DFT results

When BaAg₂S₂ (barium silver sulfide) (space group #164) is calculated with AM05, the unit cell volume (5 atoms) is 115.1 Å³.
We ran rVV10 on ordered NbSe₁.₇₅S₀.₂₅ (space group #160) and found that its unit cell volume (hexagonal axes, 36 atoms) is 811.2 Å³ and its volume per atom is 22.53 Å³.
We ran DFT (r2SCAN) on VNiSi (vanadium nickel silicide) (space group #194) and found that its unit cell volume is 70.85 Å³ and its number of atoms in the cell is 6.
When full-Heusler MnRh₂Si is calculated with DFT (r2SCAN), the unit cell volume (16 atoms) is 210.4 Å³.
We ran PET-OMat-S (machine-learned potential) on intermetallic FePtPd₂Ni₄ (space group #99) and found that its unit cell volume is 102.1 Å³ and its number of formula units Z is 1.
We ran SevenNet-l3i5 (machine-learned potential) on Ca₂PtB (calcium platinum boride) (space group #160) and found that its unit cell volume (hexagonal axes, 12 atoms) is 280.8 Å³.
We ran DFT (r2SCAN) on Ca₂CuAgMnO₂S₂ (space group #119) and found that its unit cell volume is 280.5 Å³, its number of atoms in the cell is 18 and its volume per atom is 15.58 Å³.
When FeAs2 (space group Pnnm) is calculated with PET-OMAD-S+D3(BJ) (machine-learned potential), the unit cell volume (Z = 2) is 85.68 Å³ and the volume per atom is 14.28 Å³.